Simulation summary

DFT (PBE) gives TiW2 in P-3m1 a unit-cell volume of 48.38 Å³ and a number of formula units Z of 1.
DFT (r2SCAN) gives orthorhombic Sr₉Ni₃O₁₄ in Pmmm a unit cell volume (Z = 1) of 369.7 Å³.